Ti3Ru4Al intermetallic (space group Pmmm, #47) by r2SCAN meta-GGA -> R at λ = 450 nm 59 %, R at λ = 550 nm 57 %, R at λ = 633 nm 57 %, R at λ = 650 nm 57 %
Sr3Li2Fe2O5Se2 (space group I4/mmm, #139) by PBEsol+U -> net spin moment 0.71 Bohr magnetons per atom
Li4P2S6 (space group P-3m1, #164), V_Li defect, 6h site at (0.33, 0, 0.5), under the most favorable growth conditions for the defect by r2SCAN with HSE06 band edges (remark: further charges may be stable) -> energy of formation for net charge 0 with the electron chemical potential at the VBM 0.93 eV, energy of formation for net charge -1 with the electron chemical potential at the VBM 1.50 eV
C14H12ClNO3 (space group P-1, #2) by r2SCAN+rVV10 -> energy above hull (E_hull) 246 meV atom⁻¹, cohesive energy of the solid 5.08 eV/atom, D_calc 1.57 g/cm³
gallium aluminum antimonide GaAl4Sb5 (space group Imm2, #44) by r2SCAN meta-GGA -> CBM shift per unit temperature at 300 K excluding lattice expansion -0.18 meV/K, zero-point renormalization of the conduction band minimum at fixed lattice parameters -21 meV, fixed-lattice ΔE_CBM(300 K) -63 meV
anti-Ruddlesden-Popper Sr4Sb2O by r2SCAN meta-GGA -> softest optical mode frequency at q = 0 (negative if unstable) -29.06 cm⁻¹
indium tungsten nitride In2WN2 (space group P6_3/mmc, #194) by r2SCAN+rVV10 -> D_calc 9.66 g/cm³, E_compound − E_competing phases 9 meV atom⁻¹, cohesive energy of the solid 4.99 eV/atom, D(EF) 0.26 per eV per atom
Nb6MoZn intermetallic (space group I4/mmm, #139) by r2SCAN meta-GGA -> formation energy per atom 0.01 eV/atom
Sc2Au4Zn5 intermetallic (space group Fmmm, #69) by r2SCAN meta-GGA -> DOS at the Fermi level 0.29 per eV per atom
LiCu2Ge (space group Fm-3m) by r2SCAN meta-GGA -> single-crystal elastic constant C11 123 GPa, single-crystal elastic constant C12 92.6 GPa, single-crystal elastic constant C44 88.5 GPa
Al2LaPtGa intermetallic (space group I4mm, #107) by GGA-PBEsol -> softest optical mode frequency at q = 0 (negative if unstable) 79.48 cm⁻¹, 300 K lattice-scattering resistivity in the basal plane 24.13 micro-ohm cm, 300 K lattice-scattering resistivity along c 45.95 micro-ohm cm, electron-phonon interaction constant lambda 0.474, electron mean free path at 300 K 6.587 nm
potassium strontium uranium oxide K2Sr2UO6 (space group C2/m, #12) by HSE06 hybrid DFT -> calculated direct band gap 4.28 eV, calculated band gap in the presence of spin-orbit coupling 3.92 eV, calculated lowest direct bandgap including spin-orbit interaction 3.92 eV
Ba2CuAl intermetallic (space group Amm2, #38) by r2SCAN meta-GGA -> absorptive part of the interband relative permittivity at 3 eV 8.4, absorptive part of the interband relative permittivity at 5 eV 2.8
Nb2WSeS5 (space group Cm) by r2SCAN+rVV10 -> electric field gradient Vzz at Se -7.97 ×10²¹ V/m², η of the EFG at Se 0.84
sodium holmium selenide NaHoSe2 (space group R-3m, #166) by r2SCAN+rVV10 shifted to the HSE06 gap (remark: 4f levels left out) -> optical absorption edge at 1 μm⁻¹ (direct transitions only) 3.71 eV, calculated absorption onset energy minus bandgap 1.07 eV, optical absorption edge at 10 μm⁻¹ (direct transitions only) 3.77 eV, direct-transition absorption coefficient α(589 nm) 0.00 per μm, ideal solar cell efficiency for a 0.5 μm thick absorber with direct absorption only 0.3 %
indium aluminum antimonide In4AlSb5 (space group I-4, #82) by HSE06 hybrid DFT (remark: doubtful: the k-mesh, or the interpolation on it, may be too coarse) -> calculated widest gap in the density of states around EF 0.712 eV